We ran HSE06 hybrid DFT on CdZn$_3$Te$_4$ (P$\bar{4}$m2) and found that its theoretical band gap is 1.91 eV.
We ran r2SCAN meta-GGA on Tl$_2$SrSnO$_6$ (R3) and found that its theoretical band gap is 0.78 eV.